Calculated properties

Task: estimate the DFT (PBEsol) result for HfGe₂SiO₈ (space group Immm).
Answer: cell volume 238.5 Å³, number of atoms in the cell 24 and volume per atom 9.938 Å³

Q: What does DFT (r2SCAN) give for Th₂Cu₂Sn (space group P4/mbm)?
A: The cell volume is 227.6 Å³ and the number of formula units Z is 2.

Q: What does DFT (PBEsol) give for Rh₅Ni (space group P3̄m1)?
A: The cell volume (Z = 1) is 78.44 Å³ and the volume per atom is 13.07 Å³.

Task: estimate the DFT (PBEsol) result for PbGe9 (space group C2).
Answer: cell volume (Z = 2) 394.0 Å³

Task: estimate the DFT (r2SCAN) result for In₄GaSb₃Te₃ (space group Pmm2).
Answer: cell volume 386.3 Å³ and number of atoms in the cell 11

Task: estimate the DFT (PBEsol) result for SrCuOTe (space group Cmcm).
Answer: cell volume 356.5 Å³ and number of atoms in the cell 16

Q: What does r2SCANh give for A15 Zr₃Au?
A: The cell volume (Z = 2) is 166.9 Å³.

Q: What does PET-MAD-S 1.6 (machine-learned potential) give for CaZn₂PBi (space group Pmmm)?
A: The cell volume is 116.8 Å³ and the number of formula units Z is 1.

Task: estimate the AM05 result for ordered Mg₀.₂₅Zn₀.₇₅Te (space group R3m).
Answer: cell volume (hexagonal axes, 24 atoms) 732.7 Å³ and volume per atom 30.53 Å³

Q: What does DFT (r2SCAN) give for Rb2LaCl5 (space group Pnma)?
A: The cell volume is 986.6 Å³, the number of atoms in the cell is 32 and the volume per atom is 30.83 Å³.

Q: What does DFT (r2SCAN) give for NbNi₄Ag (space group F4̄3m)?
A: The cell volume is 298.3 Å³, the number of atoms in the cell is 24 and the volume per atom is 12.43 Å³.

Q: What does SevenNet-l3i5 (machine-learned potential) give for Ti5WCo4 (space group P4/mmm)?
A: The cell volume is 137.7 Å³ and the number of formula units Z is 1.

Q: What does DFT (r2SCAN) give for Pb2Se3S (space group Fmm2)?
A: The cell volume (24 atoms) is 634.4 Å³.

Task: estimate the r2SCANh result for chalcopyrite-type zinc silicon diphosphide.
Answer: cell volume 302.2 Å³ and number of formula units Z 4

Task: estimate the HSE12 result for aluminium antimonide (space group Cmcm).
Answer: cell volume 545.7 Å³, number of atoms in the cell 24 and volume per atom 22.74 Å³

Q: What does PET-OMat-S (machine-learned potential) give for YAu₄Ga (space group Cmmm)?
A: The cell volume is 241.4 Å³ and the number of formula units Z is 2.

Task: estimate the DFT (r2SCAN) result for MgAgPb (space group F4̄3m).
Answer: cell volume (12 atoms) 291.5 Å³ and volume per atom 24.29 Å³

Q: What does SevenNet-l3i5 (machine-learned potential) give for ZnTe (space group F-43m)?
A: The cell volume is 236.7 Å³, the number of atoms in the cell is 8 and the volume per atom is 29.59 Å³.

Task: estimate the optB86b-vdW result for ordered LiGaSi₀.₅Ge₀.₅ (space group P4̄m2).
Answer: cell volume 104.2 Å³, number of atoms in the cell 6 and volume per atom 17.37 Å³

Task: estimate the HSE12 result for Fe3GaPb2 (space group P6/mmm).
Answer: cell volume (6 atoms) 119.9 Å³

Task: estimate the PBE+D3(BJ) result for AgAlSi (space group P4/nmm).
Answer: cell volume (Z = 2) 99.99 Å³ and volume per atom 16.67 Å³

Task: estimate the DFT (PBEsol) result for Pb2SbI (space group P3m1).
Answer: cell volume 165.6 Å³ and number of atoms in the cell 4

Q: What does PET-OMat-S (machine-learned potential) give for Y₂Ni₄AlGe₃ (space group P4̄m2)?
A: The cell volume (Z = 1) is 160.2 Å³.

Task: estimate the MACE-MPA-0 (machine-learned potential) result for Sr2NbTiO6 (space group P4/mmm).
Answer: cell volume (10 atoms) 129.9 Å³

Task: estimate the vdW-DF2 result for Co3O4 (space group Fd-3m).
Answer: cell volume 569.0 Å³ and number of atoms in the cell 56

Task: estimate the DFT (r2SCAN) result for CsGaO₂ (space group I4̄2d).
Answer: cell volume 285.6 Å³, number of formula units Z 4 and volume per atom 17.85 Å³

Q: What does PET-OMat-S (machine-learned potential) give for VIrO₄ (space group Cmmm)?
A: The cell volume is 128.6 Å³ and the number of atoms in the cell is 12.

Task: estimate the PET-OMat-S (machine-learned potential) result for NiInSn (space group Ima2).
Answer: cell volume (12 atoms) 228.2 Å³

Q: What does DFT (r2SCAN) give for BaCoZn₃ (space group Pm3̄m)?
A: The cell volume is 105.4 Å³ and the number of atoms in the cell is 5.

Task: estimate the DFT (r2SCAN) result for La₂MnH₆ (space group Fm3̄m).
Answer: cell volume (36 atoms) 398.5 Å³

Q: What does r2SCAN+rVV10 give for thorium ditelluride (space group P3̄m1)?
A: The cell volume (Z = 1) is 120.1 Å³ and the volume per atom is 40.02 Å³.

Q: What does PET-OMat-S (machine-learned potential) give for NbSi₅CGe₅ (space group P3m1)?
A: The cell volume (Z = 1) is 241.3 Å³.